1. Nd2RhSi3 (P6/mmm): r²SCAN L* (CIELAB colour) 73, CIELAB a* 2, color parameter b* 4, chroma in the CIE L*a*b* colour space 5